Simulation summary

compound  space group  functional  remark  result
Ba3Ir4Ga4  I-43m  DFT (r2SCAN)  -  elastic constant (C11) 144 GPa; elastic constant (C12) 72.7 GPa; elastic constant (C44) 34.1 GPa
Na2CaCeSe4  P2/m  r2SCAN+rVV10  -  elastic constant (C44) 23.0 GPa; elastic constant (C55) 23.4 GPa; elastic constant (C66) 27.8 GPa; elastic constant (C15) -6.9 GPa; elastic constant (C25) 6.2 GPa; elastic constant (C35) -0.7 GPa
La3ScS6  R-3  r2SCAN+rVV10  -  elastic constant (C15) 4.0 GPa
CrMnIrGa  F-43m  DFT (r2SCAN)  -  elastic constant (C11) 210 GPa; elastic constant (C12) 144 GPa; elastic constant (C44) 131 GPa
MgIn3Ga  P-1  DFT (r2SCAN)  -  elastic constant (C11) 70.8 GPa; elastic constant (C12) 38.8 GPa; elastic constant (C13) 28.4 GPa; elastic constant (C22) 71.8 GPa; elastic constant (C23) 38.0 GPa; elastic constant (C33) 53.1 GPa
wilhelmkleinite (ZnFe2(AsO4)2(OH)2)  -  r2SCAN+U  -  elastic constant (C11) 208 GPa; elastic constant (C12) 57.4 GPa; elastic constant (C13) 89.1 GPa; elastic constant (C22) 159 GPa; elastic constant (C23) 55.3 GPa; elastic constant (C33) 142 GPa
double perovskite Sr2CuOsO6  -  DFT (r2SCAN)  -  elastic constant (C11) 256 GPa; elastic constant (C12) 88.5 GPa; elastic constant (C13) 106 GPa; elastic constant (C33) 157 GPa; elastic constant (C44) 43.2 GPa; elastic constant (C66) 62.4 GPa
La2ZnMnO6  P21/c  r2SCAN+U  -  elastic constant (C11) 289 GPa; elastic constant (C12) 120 GPa; elastic constant (C13) 137 GPa; elastic constant (C22) 231 GPa; elastic constant (C23) 99.6 GPa; elastic constant (C33) 255 GPa
Pt2CuB  Cmcm  DFT (r2SCAN)  -  elastic constant (C11) 284 GPa; elastic constant (C12) 229 GPa; elastic constant (C13) 155 GPa; elastic constant (C22) 246 GPa; elastic constant (C23) 186 GPa; elastic constant (C33) 463 GPa
C32H26Mn2N4O10  P-1  r2SCAN+rVV10  -  elastic constant (C24) 1.1 GPa; elastic constant (C25) -3.7 GPa; elastic constant (C26) -7.0 GPa; elastic constant (C34) 0.2 GPa; elastic constant (C35) -2.7 GPa; elastic constant (C36) 0.0 GPa
BiMnO(PO4)  P21/c  r2SCAN+U  -  elastic constant (C11) 111 GPa; elastic constant (C12) 43.4 GPa; elastic constant (C13) 54.6 GPa; elastic constant (C22) 158 GPa; elastic constant (C23) 64.6 GPa; elastic constant (C33) 137 GPa
SbB2O4F  P32  DFT (r2SCAN)  -  elastic constant (C11) 137 GPa; elastic constant (C12) 33.3 GPa; elastic constant (C13) 41.7 GPa; elastic constant (C33) 217 GPa; elastic constant (C44) 51.8 GPa; elastic constant (C14) -3.3 GPa
Y2Zn7Ga  P-4m2  DFT (r2SCAN)  -  elastic constant (C11) 136 GPa; elastic constant (C12) 51.1 GPa; elastic constant (C13) 69.6 GPa; elastic constant (C33) 126 GPa; elastic constant (C44) 48.2 GPa; elastic constant (C66) 41.0 GPa
CsFeBP2O8(OH)  P21/c  r2SCAN+U  -  elastic constant (C44) 28.9 GPa; elastic constant (C55) 30.3 GPa; elastic constant (C66) 50.4 GPa; elastic constant (C15) 21.0 GPa; elastic constant (C25) 19.3 GPa; elastic constant (C35) 12.6 GPa
CaPdCu4  F-43m  DFT (r2SCAN)  -  elastic constant (C11) 168 GPa; elastic constant (C12) 85.9 GPa; elastic constant (C44) 50.2 GPa
Ti2TaTe6  C2/m  r2SCAN+rVV10  -  elastic constant (C44) 26.9 GPa; elastic constant (C55) 18.6 GPa; elastic constant (C66) 23.6 GPa; elastic constant (C15) 3.9 GPa; elastic constant (C25) 6.8 GPa; elastic constant (C35) 14.6 GPa
C4H6N11NaO2  C2/c  r2SCAN+rVV10  elastically unstable  elastic constant (C44) -7.4 GPa; elastic constant (C55) 30.7 GPa; elastic constant (C66) -4.9 GPa; elastic constant (C15) 16.9 GPa; elastic constant (C25) 22.0 GPa; elastic constant (C35) 17.2 GPa
La2PdIn  P4/mmm  DFT (r2SCAN)  -  elastic constant (C11) 78.2 GPa; elastic constant (C12) 42.8 GPa; elastic constant (C13) 52.3 GPa; elastic constant (C33) 79.2 GPa; elastic constant (C44) 17.5 GPa; elastic constant (C66) 22.2 GPa
SrC4O4·3H2O  P-1  r2SCAN+rVV10  -  elastic constant (C45) 0.9 GPa; elastic constant (C46) 2.0 GPa; elastic constant (C56) 2.5 GPa
La2MgBi  P4/mmm  r2SCAN+rVV10  -  elastic constant (C11) 83.1 GPa; elastic constant (C12) 35.8 GPa; elastic constant (C13) 26.6 GPa; elastic constant (C33) 71.9 GPa; elastic constant (C44) 29.8 GPa; elastic constant (C66) 43.1 GPa
Sc4Pd5Au  C2/m  DFT (r2SCAN)  -  elastic constant (C46) -0.5 GPa
La2RhPt  P21/m  DFT (r2SCAN)  -  elastic constant (C44) 22.6 GPa; elastic constant (C55) 20.8 GPa; elastic constant (C66) 33.5 GPa; elastic constant (C15) 0.7 GPa; elastic constant (C25) -0.4 GPa; elastic constant (C35) -8.3 GPa
YCrSeO6  P-31c  r2SCAN+U  -  elastic constant (C11) 326 GPa; elastic constant (C12) 141 GPa; elastic constant (C13) 106 GPa; elastic constant (C33) 221 GPa; elastic constant (C44) 88.0 GPa; elastic constant (C15) 28.8 GPa
Zr9VO20  P1  r2SCAN+U  -  elastic constant (C44) 74.2 GPa; elastic constant (C55) 48.5 GPa; elastic constant (C66) 97.5 GPa; elastic constant (C14) 5.5 GPa; elastic constant (C15) 20.5 GPa; elastic constant (C16) 21.6 GPa